{"compound": "orthorhombic La3CuGe3", "space_group": "Imm2, No. 44", "system": "(001) face", "method": "r²SCAN", "surface energy [J/m2]": 0.62}
{"compound": "half-Heusler MgCuSb", "system": "(100) face", "method": "r²SCAN", "surface energy [J/m2]": 0.89}
{"compound": "trigonal Ba3NiNb2O9", "space_group": "P-3m1, No. 164", "system": "(0001) face, terminated by half a plane of Ni, with BaO3 beneath", "method": "r²SCAN+U", "surface energy [J/m2]": 1.08}
{"compound": "VFe3B4", "space_group": "Pmm2", "system": "(111) surface", "method": "r²SCAN", "surface energy [J/m2]": 2.45}
{"compound": "monoclinic V2Mo2C3", "space_group": "C2/m, No. 12", "system": "(001) face, d_slab = 10.2 Å", "method": "PET-MAD-S 1.6 (machine-learned potential)", "surface energy [J/m2]": 2.50}
{"compound": "Co7Ga", "space_group": "Fm-3m", "system": "(110) surface, ending in half a plane of Co over Co3Ga", "method": "r²SCAN", "surface energy [J/m2]": 2.41}
{"compound": "rhombohedral MgBe5N4", "space_group": "R3m, No. 160", "system": "(01-15) face", "method": "r²SCAN", "remark": "may be polar", "surface energy [J/m2]": 1.40}
{"compound": "trigonal ordered ScMg0.5Zn1.5", "space_group": "P-3m1, No. 164", "system": "(0001) face", "method": "r²SCAN", "surface energy [J/m2]": 1.40}
{"compound": "cubic PdGaSn", "space_group": "F-43m, No. 216", "system": "(100) face", "method": "GGA-PBEsol", "surface energy [J/m2]": 1.02}
{"compound": "orthorhombic BeCl2", "space_group": "Cmce, No. 64", "system": "(011) face", "method": "r²SCAN+rVV10", "remark": "perhaps lowered by a distortion", "surface energy [J/m2]": 0.25}
{"compound": "tetragonal TiTa2Au", "space_group": "P4/nmm, No. 129", "system": "(001) face", "method": "r²SCAN", "surface energy [J/m2]": 1.50}
{"compound": "tetragonal Ag5(PO4)Te", "space_group": "P4/nmm, No. 129", "system": "(101) face, terminated by 2 O, with O beneath", "method": "r²SCAN", "surface energy [J/m2]": 0.33}